Ca on La's site in Ca2LaNbO6 (Pc) was studied in r²SCAN with HSE06 band edges, where its PL FWHM (300 K, electron capture, initial charge 0) equals 0.74 eV. Within r²SCAN, NdScTe2 (R-3m) is found to have a ratio of the second-largest to the largest principal plasma energy of 0.97, a solar-weighted absorptance of a planar surface of 48 %, a visible light transmittance of a film 10 nm thick of 78 %, a plasmonic quality factor −ε1/ε2 at 633 nm of 0.33, a reflectance at 633 nm of 33 % and a reflectivity difference ΔR between polarisations at λ = 633 nm of 5 points.